DFT results

* Nb$_{2}$RhAu in No. 123: r2SCAN DOS at E$_{F}$ 0.63 per eV per atom
* CaCdHf$_{2}$O$_{6}$ in No. 148: r2SCAN formation energy -3.2 eV per atom
* CuV2Se4 in Pm: r2SCAN plasma energy ħω_p 1.34 eV, root mean square (RMS) electron velocity on the Fermi surface 1.74 ×10⁵ m/s, bulk resistivity × electron mean free path 53.3 ×10⁻¹⁶ Ω m², lowest Drude plasma frequency 0.90 eV, largest principal value of ω$_{p}$ 1.58 eV, ρ$_{0λ}$ along the best axis 36.0 ×10⁻¹⁶ Ω m²
* ordered CuIn$_{0.5}$Al$_{0.5}$Te$_{2}$ in No. 82: HSE06 calculated band-gap energy 1.6 eV